AMSET without the carriers' screening of phonons (r²SCAN's bands fitted to HSE06's, with spin-orbit coupling) predicts that scheelite strontium tungsten oxide has a polar optical phonon (POP) fraction of intrinsic electron scattering at 900 K of 98 %, a thermoelectric power factor (PF) anisotropy ratio, best/worst axis, with electron doping optimised for the best axis (AMSET, T = 900 K) of 3.0, a maximum n-type power factor along the best axis at 900 K (AMSET) of 1.6 μW/(cm K²), an electrical conductivity at an electron concentration of 10¹⁹ cm⁻³ and 900 K (AMSET) of 0.00 S/cm and an AMSET carrier mobility at an n-type doping level of 10¹⁹ cm⁻³ and T = 900 K of 0.0 cm2/V·s.
AMSET without the carriers' screening of phonons (r²SCAN's bands fitted to HSE06's, with spin-orbit coupling) gives triclinic Bi₃W₂SbO₁₂ (space group P1, triclinic) a polar optical phonon (POP) fraction of intrinsic electron scattering at 900 K of 92 %, a thermoelectric power factor (PF) anisotropy ratio, best/worst axis, with electron doping optimised for the best axis (AMSET, T = 900 K) of 78.5, a maximum n-type power factor along the best axis at 900 K (AMSET) of 4.9 μW/(cm K²), an electrical conductivity at an electron concentration of 10¹⁹ cm⁻³ and 900 K (AMSET) of 2 S/cm and an AMSET carrier mobility at an n-type doping level of 10¹⁹ cm⁻³ and T = 900 K of 1 cm2/V·s.